First-principles data

crystal & space group & system & functional & result \\
\hline
gadolinium disulfide (GdS2) & P21/c, #14 & - & DFT-r2SCAN & electric field gradient Vzz at Gd -7.54 ×10²¹ V/m²; η of the EFG at Gd 0.83; absolute value of eQV_zz/h at the gadolinium nucleus 231 MHz; maximum gadolinium nuclear quadrupole resonance (NQR) frequency 128 MHz \\
Lu2MnS4 & Fd-3m, #227 & at 600 K & DFT-r2SCAN & force from third-order IFCs as % of that from second-order IFCs at classical thermal displacements 27; four-phonon percentage of the total scattering rate of heat-carrying phonons 14; wave-like tunneling share of κL in percent 6 \\
BaIrPbO6 & P312 & - & DFT-r2SCAN & N(E) within ~0.2 eV of EF 0.213 states/eV per atom; spin polarisation near the Fermi level 87.34 %; highest spin magnetic moment among all atomic sites 1.497 μ_B \\
MgBeSi2P4 & I-4, #82 & at 300 K & DFT-r2SCAN & heat-carrier mean free path (median) 210 nm; median vg (heat carriers) 4.1 km/s; median phonon lifetime (heat-carrying modes) 45 ps \\
Li6MgBr2Cl6 & Fm-3m, #225 & - & r2SCAN + SOC & VB spin splitting 0.00 meV; k-linear spin-splitting coefficient of the valence band 0.00 eV Å; conduction-band spin splitting Δc 0.00 meV; k-linear conduction-band spin-splitting coefficient 0.00 eV Å \\
Ti11N20 & P4/mmm, #123 & - & DFT-r2SCAN & ρ 4.03 g cm⁻³; E_hull (compound itself excluded from the hull) 130 meV/atom; E_coh per atom 6.04 eV atom⁻¹; electronic density of states at the Fermi level N(EF) 0.40 per eV per atom \\
AgCd2InS4 & Cm & - & DFT-r2SCAN & heat of formation -0.67 eV atom⁻¹ \\
CsNa3Hg & P21/m, #11 & - & DFT-r2SCAN & Re(ε) at 633 nm -8.2; imaginary part of the dielectric function at 633 nm 5.5 \\